Q: What does MACE-MPA-0 (machine-learned potential) give for trigonal Li₉Mg₂GeO₃ (P-3m1, No. 164)?
A: The lowest ω_opt(Γ) (< 0 if imaginary) is 39.73 cm-1.

Task: estimate the r2SCAN+rVV10 result for tetragonal AuBi₂ (I4/mmm, No. 139).
Answer: spin polarization of the current (negative for minority spin) 0.00 %, vF (rms) 10.17 10⁵ m/s, smallest principal plasma frequency 6.65 eV, ρλ figure of merit 9.2 10⁻¹⁶ Ω m², best-axis resistivity scaling figure of merit ρ0 × λ 8.4 10⁻¹⁶ Ω m² and product of bulk resistivity and mean free path along the least favourable axis 11.4 10⁻¹⁶ Ω m²

Task: estimate the DD-RSH-CAM result for Al on Zn's site in AgZnGaTe3 (Cm).
Answer: donor level (+/0) above Ev 1.23 eV and donor level (+/0) below Ec 0.01 eV

Task: estimate the r2SCAN+rVV10 result for tetragonal C₁₇H₁₆N₂ (I4₁, No. 80).
Answer: mh* (ab plane) 3.6 m0

Task: estimate the r2SCAN and r2SCAN+rVV10 result for monoclinic BiIn₃S₄ (Cc, No. 9) (remark: signs depend on the cell's orientation).
Answer: Pockels coefficient r51 -4.08 pm/V, Pockels coefficient r42 -1.67 pm/V, Pockels coefficient r53 1.32 pm/V and Pockels coefficient r31 0.55 pm/V

Q: What does r2SCAN shifted to the HSE06 gap with spin–orbit coupling give for trigonal Ca₂MgI₆ (P-31m, No. 162)?
A: The photon energy at which the direct absorption coefficient reaches 1 μm⁻¹ is 4.32 eV, the calculated absorption onset energy minus bandgap is 0.26 eV, the photon energy at which the direct absorption coefficient reaches 10 μm⁻¹ is 4.98 eV, the direct contribution to the absorption coefficient at 589 nm is 0.00 per μm and the maximum theoretical PV efficiency for a 0.5-micrometer-thick absorber (direct absorption only) is 0.0 %.

Q: What does rev-vdW-DF2 give for tetragonal Co₃Cu₅ (P4mm, No. 99)?
A: The net magnetization is 0.59 μB/atom.

Q: What does r2SCAN with HSE06 band edges give for a Sn vacancy defect in orthorhombic ordered Sn₀.₂₅Ge₀.₇₅O₂ (Immm, No. 71)?
A: The number of unpaired electrons in the +3 charge state is 1, the number of unpaired electrons in the +1 charge state is 1, the number of unpaired electrons in the 0 charge state is 0.00, the number of unpaired electrons in the -2 charge state is 2 and the number of unpaired electrons in the -3 charge state is 1.

Task: estimate the RPA@r2SCAN result for CdSnGeZnO4 (Pm).
Answer: enthalpy of formation -1.30 eV atom⁻¹

Q: What does r2SCAN+rVV10 with HSE06 band edges give for a cubic PbSe(110)/rhombohedral CaCN₂(01-12) stack?
A: The VBO (PbSe − CaCN₂) is 1.25 eV.

Task: estimate the r2SCAN+U+rVV10 result for trigonal RbCrVI₆ (P312, No. 149).
Answer: average atomic basin volume of rubidium from Bader analysis 30.2 Å3, average atomic basin volume of chromium from Bader analysis 11.8 Å3, average atomic basin volume of vanadium from Bader analysis 13.1 Å3 and average atomic basin volume of iodine from Bader analysis 47.5 Å3

Task: estimate the r2SCAN+rVV10 with HSE06 band edges result for a S vacancy defect in monoclinic BaSrTiS₄ (P2₁/m, No. 11) (site 2e at 0.92 0.25 0.64) (remark: further charges may be stable).
Answer: number of unpaired electrons in the +2 charge state 0.00, number of unpaired electrons in the +1 charge state 1 and number of unpaired electrons in the 0 charge state 0.00